Calculated properties

According to r²SCAN+DMFT at 600 K with a fixed double counting, ThCr2Si2-type BaPd2As2 (space group I4/mmm) has a magnetic ions' share of the states at the poorer edge of the gap by DMFT, taken as 0 if there is no gap or a wide band sets it of 0.00 %.
According to r²SCAN+DMFT at 600 K with a fixed double counting, Au7 Ni1 Pd3 (space group Cm) (double counting: fixed, bands: r2scan, kelvin: 600) has a magnetic ions' share of the states at the poorer edge of the gap by DMFT, taken as 0 if there is no gap or a wide band sets it of 0.00 %.
At the r²SCAN+DMFT at 600 K with a fixed double counting level, V4MnFe3 (space group P4/mmm) shows a magnetic ions' share of the states at the poorer edge of the gap by DMFT, taken as 0 if there is no gap or a wide band sets it of 0.00 %.
At the PBEsol+DMFT at 600 K with a fixed double counting level, MnFe4Ga (space group P-1) shows a magnetic ions' share of the states at the poorer edge of the gap by DMFT, taken as 0 if there is no gap or a wide band sets it of 0.00 % and a mean lasting moment of the Fe atoms by DMFT of 1.80 μB.